Simulation summary

| formula | symmetry | theory | CIELAB lightness | colour parameter a* | CIELAB b* (+ yellow, − blue) | chroma C* |
|---|---|---|---|---|---|---|
| orthorhombic Cu2Au3Zn4 | Immm | r²SCAN | 88 | 4 | 14 | 14 |
| hexagonal SrTa3Se6 | P63/mcm | r2SCAN+rVV10 | 65 | -3 | 0.00 | 3 |
| Ag5Zn8 | I-43m | r²SCAN | 88 | -1 | -1 | 2 |
| YFe4P12 | Im-3 | r²SCAN | 74 | 1 | 1 | 2 |
| tetragonal Ca2Zn4Ga3Si | P-4m2 | r²SCAN | 79 | 0.00 | 0.00 | 0.00 |
| AgAu4Bi | P6/mmm | r²SCAN | 79 | 4 | 2 | 5 |
| tetragonal CuSn4 | P4/mmm | r²SCAN | 95 | -1 | 1 | 1 |
| ScHf5Fe6 | Immm | r²SCAN | 76 | 6 | 0.00 | 6 |
| tetragonal AgSn2GeAs4 | I-42m | r2SCAN+rVV10 | 70 | -2 | 2 | 3 |
| BaCaAg3 | Cmcm | r²SCAN | 83 | 2 | 4 | 4 |
| orthorhombic Sc5MgRh6 | Immm | r²SCAN | 75 | 5 | 19 | 20 |
| Hf3Ni2Ru | P4/mmm | r²SCAN | 73 | 0.00 | 5 | 5 |
| tetragonal Ca2Pt3GaGe4 | P-4m2 | r²SCAN | 76 | 1 | 2 | 2 |
| monoclinic La6PSe5 | C2/m | r2SCAN+rVV10 | 44 | 3 | -5 | 6 |
| Pd2In3 | P-3m1 | r²SCAN | 81 | 0.00 | 4 | 4 |
| WMnIr2 | P4/mmm | r²SCAN | 83 | -1 | 0.00 | 1 |
| orthorhombic Ti3Ta | Pmm2 | r²SCAN | 80 | 1 | 3 | 3 |
| tetragonal Ca5CuZn4 | P4/mmm | r²SCAN | 75 | 1 | -4 | 5 |
| tetragonal CsSn4O8 | I4/m | r²SCAN | 23 | -5 | -14 | 15 |
| rhombohedral Y2Ni5Zn12 | R-3m | r²SCAN | 80 | 4 | 6 | 7 |
| tetragonal Mn2CoIr | I-4m2 | r²SCAN | 79 | 1 | -4 | 4 |
| rhombohedral KLi2Cu2As2 | R-3m | r²SCAN | 59 | -7 | 2 | 8 |
| Sc4SnBiN2 | P-6m2 | r²SCAN | 78 | -1 | 7 | 7 |
| monoclinic Y6SnSe2S3 | C2/m | r²SCAN | 65 | 5 | 4 | 6 |